{"compound": "La6Ga2Ge", "space_group": "P-62m", "system": "(20-21) surface", "method": "r2SCAN", "surface energy [J/m²]": 0.9}
{"compound": "MoWNb", "space_group": "#107", "method": "r2SCAN", "real permittivity ε′ at 633 nm": -1.6, "optical dielectric constant (imaginary part, 633 nm)": 25}
{"compound": "SrCo(AsO4)(OH)", "space_group": "P212121", "method": "r²SCAN+U and HSE06", "remark": "signs depend on the cell's orientation", "piezoelectric charge constant (d14) [pC/N]": -1.8, "piezoelectric charge constant (d25) [pC/N]": -0.2, "piezoelectric charge constant (d36) [pC/N]": -2.5}
{"compound": "Sn₃ZnIr₄Sr₂", "space_group": "#115", "method": "r2SCAN", "ε2^inter(0.5 eV)": 63, "ε2^inter(0.75 eV)": 43, "ε2^inter(1 eV)": 34, "ε2^inter(1.25 eV)": 26, "ε2^inter(1.5 eV)": 24, "ε2^inter(2 eV)": 20}
{"compound": "Bi₂PtNi", "space_group": "#164", "method": "r²SCAN-L", "DOS near EF (about ±0.2 eV) [states/eV per atom]": 0.575, "average Fermi velocity [10⁵ m/s]": 7.163}
{"compound": "InAgTeSe", "space_group": "#160", "method": "r²SCAN+rVV10", "single-crystal elastic constant C11 [GPa]": 63.0, "single-crystal elastic constant C12 [GPa]": 49.1, "single-crystal elastic constant C13 [GPa]": 35.1, "single-crystal elastic constant C33 [GPa]": 65.2, "single-crystal elastic constant C44 [GPa]": 9.3, "single-crystal elastic constant C14 [GPa]": -4.1}
{"compound": "BiSe₂ (bismuth diselenide)", "space_group": "#12", "system": "T/K = 600", "method": "r²SCAN+rVV10", "third-order anharmonic force in classically sampled thermal configurations as a percent of the harmonic force": 28, "percentage contribution of four-phonon processes to the scattering of heat-carrying phonons": 16, "100 × κC/(κP + κC)": 16}
{"compound": "Cu₂SiO₃", "space_group": "#44", "system": "electron carriers", "method": "HSE06+SOC", "maximum PF/τ at 300 K [×10¹⁰ W/(m K² s)]": 3.2, "maximum PF/τ at 600 K [×10¹⁰ W/(m K² s)]": 8.7, "maximum PF/τ at 900 K [×10¹⁰ W/(m K² s)]": 16}